{"compound": "Gd2Cu2O2SeS", "space_group": "No. 99", "method": "DFT (r2SCAN)", "average volume per atom [Å³ per atom]": 16.1}
{"compound": "Pd5PbP", "space_group": "No. 123", "method": "DFT (r2SCAN)", "electric field gradient Vzz at Pb [×10²¹ V/m²]": 10.6, "asymmetry parameter η of the Pb EFG tensor": 0.00, "electric field gradient Vzz at P [×10²¹ V/m²]": 0.45, "asymmetry parameter η of the P EFG tensor": 0.00}
{"compound": "TaNb6Mo", "space_group": "No. 65", "method": "DFT (r2SCAN)", "electric field gradient Vzz at Ta [×10²¹ V/m²]": 1.99, "asymmetry parameter η of the Ta EFG tensor": 0.85, "abs(CQ) for Ta [MHz]": 152, "highest-frequency Ta NQR line [MHz]": 30.1, "electric field gradient Vzz at Mo [×10²¹ V/m²]": 0.68, "asymmetry parameter η of the Mo EFG tensor": 0.65}
{"compound": "BaMg5Pd2", "space_group": "No. 71", "method": "r²SCAN+rVV10", "bulk modulus B [GPa]": 43}